half-Heusler HfPtGe (F-43m, #216) | r2SCAN meta-GGA | conventional cell volume (12 atoms): 231.2 Å³
InSb | r2SCAN meta-GGA | conventional cell volume: 281.8 Å³ | number of atoms in the cell: 8
HfW2O8 (C2/c) | r2SCAN meta-GGA | conventional cell volume (Z = 4): 562.3 Å³
ScCrMnC2 (C2/m, #12) | r2SCAN meta-GGA | conventional cell volume: 226.2 Å³ | number of formula units Z: 4 | volume per atom: 11.31 Å³
Li3O(OH) (Ima2, #46) | rev-vdW-DF2 | conventional cell volume (Z = 4): 201.1 Å³ | volume per atom: 8.380 Å³
IrRu3 (P63/mmc, #194) | r2SCAN meta-GGA | conventional cell volume: 109.2 Å³ | number of atoms in the cell: 8 | volume per atom: 13.65 Å³
CdSnSTe (Amm2, #38) | rev-vdW-DF2 | conventional cell volume (8 atoms): 214.2 Å³
Sn3S2Se4 (P3m1) | PBE+D3(BJ) | conventional cell volume (9 atoms): 220.9 Å³
ordered BaGa2Te0.5Se3.5 (Pm, #6) | DFT (PBEsol) | conventional cell volume: 403.8 Å³ | number of atoms in the cell: 14
ordered Ba2Al0.5In0.5SnSb (Pm, #6) | PET-OMAD-S (machine-learned potential) | conventional cell volume (10 atoms): 359.4 Å³ | volume per atom: 35.94 Å³
ordered NbSe0.75S1.25 (Cm, #8) | r2SCAN+D3(BJ) | conventional cell volume: 487.7 Å³ | number of atoms in the cell: 24
HfZrN (P3m1, #156) | HSE06 hybrid DFT | conventional cell volume: 47.76 Å³ | number of atoms in the cell: 3
Ni7Si2P5 (Pbcn, #60) | r2SCAN meta-GGA | conventional cell volume (56 atoms): 685.4 Å³
La5GaSn2 (I4/mcm) | r2SCAN meta-GGA | conventional cell volume (Z = 4): 1043 Å³
La3Rh7Pd2 (R-3m) | r2SCAN meta-GGA | conventional cell volume (hexagonal axes): 657.0 Å³ | number of formula units Z: 3
MoReS4 (P21/m, #11) | r2SCAN+D3(BJ) | conventional cell volume: 217.6 Å³ | number of atoms in the cell: 12
Sr3ReO6 (P21/c, #14) | r2SCAN meta-GGA | conventional cell volume (20 atoms): 293.4 Å³
NaAu4Ga2 (P21/c) | r2SCAN meta-GGA | conventional cell volume: 512.7 Å³ | number of atoms in the cell: 28
Y4Rh2Co2BC (I4/mmm, #139) | DFT (PBEsol) | conventional cell volume (20 atoms): 344.9 Å³
wurtzite BN | PET-OMAD-S+D3(BJ) (machine-learned potential) | conventional cell volume (4 atoms): 23.24 Å³
AuAlNI (R3m, #160) | r2SCAN+D3(BJ) | conventional cell volume (hexagonal axes): 246.0 Å³ | number of atoms in the cell: 12
calcite (CaCO3) | DFT (PBE) | conventional cell volume (hexagonal axes): 381.4 Å³ | number of atoms in the cell: 30
NaSrNb2O6F (I-4m2, #119) | r2SCAN meta-GGA | conventional cell volume (22 atoms): 323.2 Å³
zircon-type ScPO4 (I41/amd, #141) | B3LYP | conventional cell volume: 256.8 Å³ | number of formula units Z: 4